Calculated properties

## Zr9W4Ni (P63/mmc)
r²SCAN results
number of 4d electrons per zirconium atom in filled states: 3.0
occupied Zr 4d band centre relative to E_F: -1.55 eV
number of 5d electrons per tungsten atom in filled states: 5.0
occupied W 5d band centre relative to E_F: -2.07 eV
number of 3d electrons per nickel atom in filled states: 8.8
occupied Ni 3d band centre relative to E_F: -2.47 eV

## glassy Al-Mg-Ge-Si-O (cation ratio Al:Mg:Ge:Si = 61:17:14:8)
r2SCAN+rVV10 results
remark: a learned potential made the glass
specific heat capacity in the harmonic approximation at 500 K: 0.918 J g⁻¹ K⁻¹
specific heat capacity in the harmonic approximation at 600 K: 0.966 J g⁻¹ K⁻¹

## glassy germanium-selenium-sulfur (20 at.% Ge, 73 at.% Se and 7 at.% S)
r2SCAN with HSE06's shift results
remark: a learned potential made the glass; this method failed a lab check: Tauc gap, between like materials
computed Tauc gap energy E_T: 1.753 eV

## Na2TiV2Se6 (P-1)
HSE06 results
computed direct band gap: 0.67 eV

## CaPd2As (Pnma)
r²SCAN results
compression modulus: 102 GPa

## PdAuGa (P-62m)
r²SCAN results
ratio of absorption cross-section to particle volume for a small sphere suspended in water at wavelengths of 400 to 700 nm: 15 μm²/μm³
ratio of absorption cross-section to particle volume for a small sphere suspended in water at wavelengths of 700 to 1350 nm: 5.4 μm²/μm³

## Tl3La2ScS6 (C2/m)
r2SCAN+rVV10 results
number of 6s electrons per thallium atom in filled states: 1.9
band center ε_6s − E_VBM of occupied Tl states: -4.48 eV
number of 6p electrons per thallium atom in filled states: 0.9
number of 5d electrons per lanthanum atom in filled states: 1.7
number of 4f electrons per lanthanum atom in filled states: 0.2
band center ε_4f − E_VBM of occupied La states: -1.79 eV

## SrMg6Ga2 (P4/mmm)
r²SCAN results
V/N: 23.5 Å³/atom

## Ba5OSe4 (I4)
r2SCAN+rVV10 results
B/G: 1.73
v_l: 3.69 km s⁻¹
transverse speed of sound: 2.10 km s⁻¹
Debye sound velocity v_D: 2.34 km s⁻¹
characteristic Debye temperature Θ: 217 K
minimum lattice thermal conductivity: 0.42 W m⁻¹ K⁻¹

## SrMg7Zn5 (Imm2)
r²SCAN results
single-crystal elastic constant C44: 33.0 GPa
single-crystal elastic constant C55: 31.2 GPa
single-crystal elastic constant C66: 28.1 GPa

## cubic V3Si
r²SCAN results
vanadium electric field gradient (V_zz): 2.81 ×10²¹ V/m²
asymmetry parameter η of the V EFG tensor: 0.00
magnitude of the V quadrupole coupling constant: 3.54 MHz
max. NQR freq. (V): 0.758 MHz
silicon electric field gradient (V_zz): 0.00 ×10²¹ V/m²

## Hf2MnPd9 (P4/mmm)
r²SCAN results
average QTAIM atomic volume of Hf: 12.3 Å³
average QTAIM atomic volume of Mn: 11.4 Å³
average QTAIM atomic volume of Pd: 16.7 Å³

## C4H6AgN3 (I-42d), (110) slab, outermost layer H, subsurface H, half a plane of C, H, N, C, H, CN, half a plane of C, NH, AgH and H
r2SCAN+rVV10 results
γ_surf: 0.23 J m⁻²

## film of Ba3As14(010) [P21/c] on PtS(101) [P42/mmc]
r2SCAN+rVV10 with HSE06 band edges results
E_v(film) - E_v(substrate): 0.10 eV
E_c(film) - E_c(substrate): 0.29 eV

## Fe2Rh3 (I4/mmm)
r²SCAN results
colour parameter L*: 81
color coordinate a*: 0.00
yellowness (b*): 0.00
CIE 1976 a,b chroma: 0.00

## Zr4BN (Imma)
r²SCAN results
ε_2 at 0.5 eV excluding the intraband (Drude) term: 47
ε_2 at 0.75 eV excluding the intraband (Drude) term: 44
ε_2 at 1 eV excluding the intraband (Drude) term: 44
ε_2 at 1.25 eV excluding the intraband (Drude) term: 34
ε_2 at 1.5 eV excluding the intraband (Drude) term: 24
ε_2 at 2 eV excluding the intraband (Drude) term: 15